Computed values

crystal	symmetry	case	method	remark	energy with respect to the ferromagnetically initialized state [meV per Ni atom]
Ni2ZrSnO6	R3	no spin	optB88-vdW	doubtful: it includes the strain energy of another functional's geometry	416.5